DFT results

HSE gives antisite N on the Al sublattice in Al11O15N (P1) (1a site at (0.52, 0.24, 0.86)) (remark: further charges may be stable) an E(+2/+1) - E_VBM of 0.29 eV, an E_CBM - E(+2/+1) of 5.66 eV, an E(+1/0) - E_VBM of 1.06 eV, a donor ionization energy (+1/0) of 4.89 eV, an acceptor ionization energy (0/-1) of 3.06 eV and an E_CBM - E(0/-1) of 2.89 eV.

r2SCAN+rVV10 gives Cs2PaCl6 (Fm-3m) an average QTAIM charge of Cs of 0.88 e, an average QTAIM charge of Pa of 2.45 e and an average QTAIM charge of Cl of -0.70 e.

r2SCAN+rVV10 predicts that CaGaAlSe4 (P4/nbm) (at 300 K) has a phonon frequency at which cumulative κ_lat reaches 50% of the total of 48 cm^-1 and a phonon frequency at which cumulative κ_lat reaches 90% of the total of 144 cm^-1.

r2SCAN+rVV10 gives Li3GdI2Br4 (C2) a magnetic polarization J of 0.29 T.